With r2SCAN with HSE06 band edges, we obtain for interstitial H in CaMg3(CO3)4 [R32] (in the growth that favours it most) a formation energy with Fermi level in mid gap of 2.00 eV. With r2SCAN + spin-orbit coupling, we obtain for valence-band holes in rhombohedral KTmS2 [R-3m] a Seebeck coefficient at 600 K (doping 1e+18 per cm³) of 631 μV/K, a Seebeck coefficient at 600 K (doping 1e+19 per cm³) of 434 μV/K, a Seebeck coefficient at 600 K (doping 1e+20 per cm³) of 248 μV/K and a Seebeck coefficient at 600 K (doping 1e+21 per cm³) of 98 μV/K. With r2SCAN+U+rVV10, we obtain for triclinic KTiBr3 [P1] an elastic constant (C45) of 0.0 GPa, an elastic constant (C46) of 0.0 GPa and an elastic constant (C56) of 0.0 GPa. With r2SCAN+rVV10, we obtain for the monoclinic MgV8O20(001) surface [Pm] (outermost layer O, subsurface O, O and V) a work function of 6.72 eV. Calculations on free carriers (electrons) in monoclinic ordered HgGeAs0.5P1.5 [C2] with r2SCAN + spin-orbit coupling (remark: The undoped crystal's own electrons and holes change the coefficient by 10 μV/K or more up to 10¹⁸ per cm³ at 600 K and up to 10¹⁸ at 900 K, and the second set's often at heavier doping and lower temperature too. Those values hang on the gap, and on giving electrons and holes the same relaxation time. r2SCAN usually makes a gap too narrow. HSE06 gives these bands a gap of 0.49 eV) yield a Seebeck coefficient at 300 K (doping 1e+18 per cm³) of -83 μV/K and a Seebeck coefficient at 300 K (doping 1e+19 per cm³) of -34 μV/K. With r2SCAN+rVV10, we obtain for amorphous Ge29Sb19Si13Se39 (remark: a learned potential made the glass) a density of 4.61 g/cm³. With PET-OMAD-S (machine-learned potential), we obtain for tetragonal ordered MgCuAs0.75P0.25 [I4mm] a lowest optical phonon at the zone centre (negative if imaginary) of 74.58 cm⁻¹. With r2SCAN with HSE06 band edges, we obtain for neodymium replacing tantalum (NdTa) in γ-tantalum oxynitride (4i site at (0.1, 0, 0.21), under the growth conditions most favorable for the defect) a formation energy with Fermi level in mid gap of 5.30 eV. Calculations on orthorhombic Na2CrO4 (sodium chromate) [Cmcm] with DFT (r2SCAN) yield an energy above hull of 0.0 meV/atom, a cohesive energy of 4.49 eV/atom and a density of 2.84 g/cm³. In the lab, it shows a cohesive energy of 2950.1 kJ/mol (enthalpy of atomisation at 298.15 K) and a density of 2.723 g/cm³ (given as specific gravity). With DFT (r2SCAN), we obtain for Zr0.3Cu0.2Ni0.2Nb0.15Ti0.15 glass (remark: a learned potential made the glass) a density of 7.28 g/cm³. Calculations on HfTiNi2Si2 [R3m] (-1% biaxial strain in the (0001) plane) with hybrid DFT (HSE06) yield a computed smallest direct gap of 1.534 eV, a hole mass (harmonic mean over directions) of 0.683 m_e, an energy relative to the unstrained cell of 3.761 meV/atom and a mean in-plane stress, positive in tension of -3.618 GPa. Calculations on orthorhombic Zr2Ti [Cmcm] with DFT (r2SCAN) yield a quadrupole coupling size (Ti) of 6.15 MHz and a highest NQR line (Ti) of 1.32 MHz. With DFT (r2SCAN), we obtain for tetragonal MgGaSn2 [P4/mmm] a width of hyperbolic range of 0.00 eV and a mean interband ε2 from 800 to 2500 nm of 51. Calculations on hexagonal CaZnGe [P6_3/mmc] with HSE06 + spin-orbit coupling yield a undoped conductivity over relaxation time (300 K) of 12 ×10¹⁸ per Ω m s, a undoped conductivity over relaxation time (600 K) of 18 ×10¹⁸ per Ω m s and a undoped conductivity over relaxation time (900 K) of 25 ×10¹⁸ per Ω m s. With r2SCAN+U, we obtain for triclinic Na2CeCrF8 [P-1] a mean electron effective mass of 4.00 electron masses. Calculations on tetragonal Sc3Ru2Al [P4/mmm] with HISS yield a computed band gap of 0.00 eV. With DFT (PBEsol), we obtain for Ga2PSb [C2/m] a computed band gap of 0.00 eV. Calculations on rhombohedral Ni2ZrSnO6 [R3] (temperature: 600 K) with r2SCAN+U yield a lattice thermal conductivity within one 100 nm grain (a) of 4.1 W/(m K), a lattice thermal conductivity within one 100 nm grain (b) of 4.1 W/(m K) and a lattice thermal conductivity within one 100 nm grain (c) of 4.3 W/(m K). Calculations on monoclinic BaCuSi2P3 [P2_1/m] with HSE06 + spin-orbit coupling yield a undoped Seebeck coefficient (best conducting, 600 K) of -270 μV/K, a undoped Seebeck coefficient (best conducting, 900 K) of -187 μV/K, a undoped Seebeck coefficient (second, 600 K) of -125 μV/K, a undoped Seebeck coefficient (second, 900 K) of -88 μV/K and a undoped Seebeck coefficient (third, 900 K) of -184 μV/K. Calculations on γ-SnF2 [P41212] with hybrid DFT (HSE06) yield a computed least direct gap of 4.91 eV, a computed band gap with spin-orbit coupling of 4.18 eV and a computed least direct gap with spin-orbit coupling of 4.84 eV. Calculations on tetragonal La2MgSi2 [P4/mbm] with DFT (r2SCAN) yield an interband ε2 (3 eV) of 13 and an interband ε2 (5 eV) of 8.1. With r2SCAN+rVV10, we obtain for I4/mmm In (101) deposited on Fm-3m CaS (100) a shortest distance across of 2.94 Å and an interface dipole of 1.01 eV. With r2SCAN+U+rVV10, we obtain for triclinic NiTa2F12 [P-1] an elastic constant (C11) of 46.4 GPa, an elastic constant (C12) of 14.6 GPa, an elastic constant (C13) of 12.0 GPa, an elastic constant (C22) of 71.2 GPa, an elastic constant (C23) of 17.7 GPa and an elastic constant (C33) of 40.1 GPa. With PBE0-1/3, we obtain for NaTbTe2 [R-3m] a volume of 31.9 Å³ per atom. Calculations on TaVPt2Se8 [P-1] with HISS yield a largest spin moment on one atom of 1.927 μB. Calculations on trigonal CaAu2AgZn2 [P-3m1] ((0001) in-plane biaxial strain of -1%) with DFT (PBEsol) yield a density of states within about 0.2 eV of the Fermi level of 0.347 states/eV per atom and a mean in-plane stress, positive in tension of -1.527 GPa. Calculations on the hydrogen interstitial (H(i)) in wurtzite indium arsenide [P6_3mc] (in the growth limit that most favours this defect) with r2SCAN+rVV10 with HSE06 band edges yield a formation energy with Fermi level in mid gap of 1.54 eV. Calculations on RbNdW2O8 [C2/c] with DFT (r2SCAN) yield a vibrational free energy (50 K) of 67 meV/atom, a vibrational free energy (100 K) of 64 meV/atom, a vibrational free energy (200 K) of 53 meV/atom, a vibrational free energy (298 K) of 34 meV/atom, a vibrational free energy (600 K) of -61 meV/atom and a vibrational free energy (1000 K) of -241 meV/atom. With HSE03, we obtain for orthorhombic Pt5Ga3 [Pbam] a computed band gap of 0.00 eV. Calculations on rhombohedral ordered SnSe0.5S1.5 [R-3m] ((0001) in-plane biaxial strain of -2.4%) with DD-r2SCANH yield a computed band gap of 1.84 eV. With DFT (PBEsol), we obtain for rhombohedral CoPdNi2 [R-3m] a lattice constant a of 2.558 Å, a lattice constant c of 24.62 Å, a density of 10.10 g/cm³, a mean distance to the nearest neighbour of 2.460 Å and a mean distance from Ni to its 12 nearest neighbours of 2.543 Å. With DFT (r2SCAN), we obtain for tetragonal ordered ZrGe0.5Si0.5Te [P-4m2] a superconducting temperature at other mu star (0.10) of 0.00 K and a superconducting temperature at other mu star (0.16) of 0.00 K.